DFT results

Q: What does PBEsol give for Sc3SnB [Pm-3m, no. 221]?
A: The PBEsol (∂P/∂T)_V at room temperature is 2.37 MPa/K and the absolute value of the temperature derivative of pressure at constant volume and 300 K, calculated with PBEsol is 2.37 MPa/K.

Q: What does r2SCAN give for BaAg2Pb [Pmmn, no. 59]?
A: The average volume per atom is 28.9 Å^3/atom.

Q: What does a calculation of effective masses (r2SCAN on HSE06's structure, without spin-orbit coupling) give for ZnGaSnP3 [Cc]?
A: The hole effective mass in the lightest direction is 0.21 m_0, the effective hole mass mh* along the direction of largest mass is 1.04 m_0, the splitting between the top two valence bands at the VBM is 0.04 eV, the minimum interband spacing to the next-higher band over near-edge electron states is 0.05 eV, the closest approach in energy of the top valence band to the next lower band around the VBM is 0.03 eV and the average effective mass of the heavier carrier (r2SCAN) is 0.41 m_0.

Q: What does r2SCAN give for Ti3Te [I-4, no. 82]?
A: The theoretical density is 6.13 g cm⁻³, the decomposition energy ΔEd (compound minus competing phases) is 11 meV atom⁻¹, the atomisation energy per atom is 4.50 eV per atom and the electronic DOS g(EF) is 0.71 per eV per atom.

Task: estimate the PBE result for HoVRu5Ge2 [P4/mmm, no. 123].
Answer: compression modulus 184 GPa

Q: What does PBEsol give for NiAs-type SnCu [P63/mmc, no. 194] (+2.4% biaxial strain parallel to (0001))?
A: The ρλ figure of merit for basal-plane transport is 8.561 10⁻¹⁶ Ω m², the ρλ along the c-axis is 10.12 10⁻¹⁶ Ω m², the strain energy is 12.30 meV atom⁻¹ and the average in-plane normal stress (+ tensile, − compressive) is 4.353 GPa.

Task: estimate the a learned potential, on a structure that the potential relaxed and DFT didn't result for Li4MnPd3O8 [P2, no. 3].
Answer: volume after relaxation with a machine-learning interatomic potential instead of DFT 9.60 Å^3/atom, formation energy from a machine-learning potential on its own relaxed structure without DFT relaxation -1.429 eV per atom and ML-potential decomposition energy (negative if stable, structure relaxed by the potential and not by DFT) 99 meV atom⁻¹

Task: estimate the PBE+D3(BJ) result for a freestanding sheet of PtSSe [P-3m1, no. 164] (2 monolayers).
Answer: cleavage energy 0.59 J/m^2

Q: What does PET-OMAD-S (machine-learned potential) give for IrPd [P4/mmm, no. 123]?
A: The shear sound speed (polycrystalline) is 2.698 km s⁻¹ and the θD^el is 370.6 K.

Q: What does HSE06 give for Cs2KGaP2 [Ibam, no. 72]?
A: The calculated E_gap is 1.63 eV.

Task: estimate the r2SCAN result for Ni2PtIn3 [Cmmm, no. 65].
Answer: E_f -0.37 eV per atom

Task: estimate the r2SCAN+rVV10 with independent particles and HSE06's gap, at long wavelengths result for gallium(II) oxide (GaO) [Pnnm, no. 58].
Answer: static birefringence Δn (IPA) 0.175 and long-wavelength refractive index (IPA) 1.98